Computed values

We ran r²SCAN+rVV10 on Rb2NbI5Cl [I4mm] and found that its T_N is 7.9 K, its T_MF is 19 K, its Weiss temperature is -19 K and its energy span of the magnon dispersion is 9.8 meV.

We ran r²SCAN+rVV10 on Rb2NbCl4F2 [C2/m] and found that its T_N is 7.7 K, its T_MF is 14 K, its Weiss temperature is -14 K, its energy span of the magnon dispersion is 7.4 meV, its fastest spin-wave speed is 5.6 km/s and its magnon velocity (minimum) is 0.59 km/s.

As measured, TiBr2 (phase not stated) has a Curie-Weiss temperature of -1110 K (90 to 300 K). We ran r²SCAN+U+rVV10 on titanium(II) bromide [P-3m1, no. 164] and found that its T_N is 12 K, its T_MF is 43 K, its Weiss temperature is -115 K, its energy span of the magnon dispersion is 19 meV, its fastest spin-wave speed is 9.7 km/s and its magnon velocity (minimum) is 0.89 km/s.

When NaLa2WO6 [P21/c] is calculated with r²SCAN+U, the T_N is 4.3 K, the T_MF is 6.1 K, the Weiss temperature is 3.5 K, the energy span of the magnon dispersion is 5.6 meV, the fastest spin-wave speed is 1.0 km/s and the magnon velocity (minimum) is 0.41 km/s.

When AgCrTiS4 [P2/m] is calculated with DFT (r2SCAN), the T_N is 59 K, the T_MF is 83 K, the Weiss temperature is -28 K, the energy span of the magnon dispersion is 23 meV, the fastest spin-wave speed is 7.7 km/s and the magnon velocity (minimum) is 4.3 km/s.

We ran r²SCAN+U on Ba2MnO4 [Pnma, no. 62] and found that its T_N is 6.9 K, its T_MF is 20 K, its Weiss temperature is -19 K, its energy span of the magnon dispersion is 4.4 meV, its fastest spin-wave speed is 1.9 km/s and its magnon velocity (minimum) is 0.28 km/s.

When beta-NiO4U is calculated with r²SCAN+U, the T_N is 14 K, the T_MF is 19 K, the Weiss temperature is -4.7 K, the energy span of the magnon dispersion is 6.5 meV, the fastest spin-wave speed is 2.5 km/s and the magnon velocity (minimum) is 1.3 km/s.

We ran r²SCAN+U on BaNiO6SrW [F-43m, no. 216] and found that its T_N is 36 K, its T_MF is 49 K, its Weiss temperature is -53 K, its energy span of the magnon dispersion is 13 meV and its fastest spin-wave speed is 9.2 km/s.

We ran r²SCAN+rVV10 on BaCuGdSe3 [Cmcm, no. 63] and found that its T_N is 1.2 K, its T_MF is 3.3 K, its Weiss temperature is -4.6 K, its energy span of the magnon dispersion is 0.24 meV and its fastest spin-wave speed is 0.15 km/s.

When KOsBr6 [C2/c] is calculated with r²SCAN+rVV10, the T_N is 60 K, the T_MF is 97 K, the Weiss temperature is -149 K, the energy span of the magnon dispersion is 21 meV, the fastest spin-wave speed is 14 km/s and the magnon velocity (minimum) is 2.8 km/s.

When CrP2RbSSe6 [C2, no. 5] is calculated with r²SCAN+rVV10, the T_N is 8.9 K, the T_MF is 17 K and the Weiss temperature is -21 K.

We ran r²SCAN+U on O7Si2V2 [P-1, no. 2] and found that its T_N is 21 K, its T_MF is 52 K, its Weiss temperature is 13 K, its energy span of the magnon dispersion is 22 meV, its fastest spin-wave speed is 3.4 km/s and its magnon velocity (minimum) is 0.67 km/s.

We ran r²SCAN+U on CrGa2O8Sb [Cmmm, no. 65] and found that its T_N is 15 K, its T_MF is 22 K, its Weiss temperature is 14 K, its energy span of the magnon dispersion is 20 meV, its fastest spin-wave speed is 2.3 km/s and its magnon velocity (minimum) is 1.8 km/s.

When Sr(Co0.5W0.5)O3 (alloy, perovskite, I4/m) is measured, the Néel temperature is 22 K. When strontium cobalt tungstate [C2/m, no. 12] is calculated with r²SCAN+U, the T_N is 26 K, the T_MF is 34 K, the Weiss temperature is -35 K, the energy span of the magnon dispersion is 5.9 meV and the fastest spin-wave speed is 4.2 km/s.

We ran DFT (r2SCAN) on CaGd2O4 [Fd-3m, no. 227] and found that its T_N is 0.39 K, its T_MF is 8.1 K, its Weiss temperature is -24 K and its energy span of the magnon dispersion is 1.2 meV.

When FeTiAsO6 [P-31c] is calculated with r²SCAN+U, the T_N is 48 K, the T_MF is 66 K and the Weiss temperature is -71 K.

When In4MnSe8Zn [P-4, no. 81] is calculated with r²SCAN+rVV10, the T_N is 18 K, the T_MF is 30 K, the Weiss temperature is -38 K and the energy span of the magnon dispersion is 3.6 meV.

When Cu3O6W [Pa-3, no. 205] is calculated with r²SCAN+U, the T_N is 22 K, the T_MF is 70 K, the Weiss temperature is -65 K, the energy span of the magnon dispersion is 39 meV and the fastest spin-wave speed is 5.3 km/s.

We ran r²SCAN+U on Ni2ScGeO6 [P1] and found that its T_N is 90 K, its T_MF is 139 K, its Weiss temperature is 58 K, its energy span of the magnon dispersion is 89 meV, its fastest spin-wave speed is 7.8 km/s and its magnon velocity (minimum) is 5.6 km/s.

When AgCl4LiMn [Imma, no. 74] is calculated with r²SCAN+U, the T_N is 3.5 K, the T_MF is 6.1 K, the Weiss temperature is -0.36 K, the energy span of the magnon dispersion is 1.3 meV, the fastest spin-wave speed is 0.28 km/s and the magnon velocity (minimum) is 0.06 km/s.

When LiFeAs2O7 (C2) is measured, the Néel temperature is 35 K (approximate; incommensurate spiral order, neutron powder diffraction). We ran r²SCAN+U on LiFeAs2O7 [C2] and found that its T_N is 39 K, its T_MF is 70 K and its Weiss temperature is -80 K.

We ran r²SCAN+U on Mg2TaMoO6 [P21/m] and found that its T_N is 28 K, its T_MF is 51 K, its Weiss temperature is -50 K, its energy span of the magnon dispersion is 9.0 meV, its fastest spin-wave speed is 5.3 km/s and its magnon velocity (minimum) is 1.1 km/s.

We ran DFT (r2SCAN) on CrSbS4 [C2/m] and found that its T_N is 132 K, its T_MF is 251 K, its Weiss temperature is -107 K, its fastest spin-wave speed is 29 km/s and its magnon velocity (minimum) is 3.3 km/s.

We ran DFT (r2SCAN) on Co2RuTa [P4/mmm, no. 123] (remark: With all its spins parallel, the crystal lies 63 meV per spin above this order in r2SCAN, which is far less than in the model. So its spins don't follow the model, and none of these values can be relied on) and found that its T_N is 453 K, its T_MF is 657 K, its Weiss temperature is -673 K, its energy span of the magnon dispersion is 321 meV and its fastest spin-wave speed is 74 km/s.